| Crystal | Symmetry | Case | Method | Result |
|---|---|---|---|---|
| hexagonal LiBrO4·3H2O | P63mc, no. 186 | p-type transport | HSE06 + spin-orbit coupling | Seebeck coefficient at 300 K and a carrier concentration of 1e+18 cm⁻³ 730 μV/K; Seebeck coefficient at 300 K and a carrier concentration of 1e+19 cm⁻³ 532 μV/K; Seebeck coefficient at 300 K and a carrier concentration of 1e+20 cm⁻³ 333 μV/K; Seebeck coefficient at 300 K and a carrier concentration of 1e+21 cm⁻³ 131 μV/K |
| hexagonal Y-Mg-Ir-Cu compound Y3Mg3Ir2Cu | P-62m, no. 189 | - | r²SCAN | plasma frequency 3.32 eV; root mean square (RMS) electron velocity on the Fermi surface 3.84 ×10⁵ m/s; product of resistivity and mean free path 19.4 ×10⁻¹⁶ Ω m²; minimum plasma frequency 2.72 eV; maximum plasma frequency 4.27 eV; electrical resistivity times electron mean free path (ρ·λ) for transport along the best axis 11.3 ×10⁻¹⁶ Ω m² |